Compound & Space group & Case & Theory & Remark & Result \\
\hline
melt-quenched amorphous ZTO (Zn:Sn = 71:29) & - & - & r2SCAN with HSE06's shift & a learned potential made the glass & refractive index at 633 nm 2.090 \\
Mg₁₇In₁₂ & I4̄3m & - & DFT-r2SCAN & - & states at the Fermi level per eV per atom of its element (In 5s) 0.11; states at the Fermi level per eV per atom of its element (In 5p) 0.37 \\
Dy₂Al₃Si₂ & C2/m & (001)-oriented surface, top layer Si, then Dy & DFT-r2SCAN & - & surface energy 1.29 J/m2 \\
BaSrRhCu & R3m & - & r2SCAN+rVV10 & metallic, and in good metals electrons carry most of the heat & bulk over shear modulus 2.67; longitudinal sound speed 2.78 km/s; transverse sound speed 1.39 km/s; mean sound speed 1.56 km/s; Debye temperature 146 K; minimum lattice thermal conductivity 0.30 W/(m K) \\
RbGaCr2O8 & C2/m & Mg on Ga's site, in equilibrium with the phases into which the crystal would decompose & r2SCAN with HSE06 band edges & - & formation energy with Fermi level in mid gap 0.64 eV \\
SnNb₃S₆ & P6₃22 & valence-band holes & HSE06 + spin-orbit coupling & - & Seebeck coefficient at 300 K (doping 1e+18 per cm³) 12 μV/K; Seebeck coefficient at 300 K (doping 1e+19 per cm³) 12 μV/K; Seebeck coefficient at 300 K (doping 1e+20 per cm³) 11 μV/K; Seebeck coefficient at 300 K (doping 1e+21 per cm³) 9 μV/K \\
HfZrAu₄ & P4/mmm & (210)-oriented surface & DFT-r2SCAN & - & work function 4.38 eV \\
K₂FeIrO₆ & Fm3̄m & - & r2SCAN+U & - & nearest neighbours (Ir–O) 1.90 Å; nearest neighbours (Fe–O) 2.02 Å; nearest neighbours (K–O) 2.77 Å \\
Zn2SeS & R3m & - & DFT-r2SCAN & - & largest shear thickness coupling k2 0.1 %; largest clamped film e31f 0.06 C/m²; largest harvesting figure 0 GPa \\
MoVS₂Se₂ & P3m1 & at 3 gigapascals & PBEsol+SOC & - & density of states within about 0.2 eV of the Fermi level 0.351 states/eV per atom; largest spin moment on one atom 0.649 μB; largest orbital moment on one atom, in size 0.002 μB \\
TiO₂ & - & Caᵢ diffusion, rutile, q = +2 & DFT-HSE06 & The test that the top is a first-order saddle didn't settle; In earlier runs, with structures that HSE06 relaxed itself, its barrier was 1.40 eV, so r2SCAN's may not suit this or the later methods; this method missed its lab check & migration barrier (along [0 0 1]) 1.30 eV \\
KBa₄B₃N₆ & Im3̄m & - & diffusion Monte Carlo on cohesion (with LDA's fixed nodes) & - & cohesive energy by diffusion Monte Carlo 5.03 eV per atom \\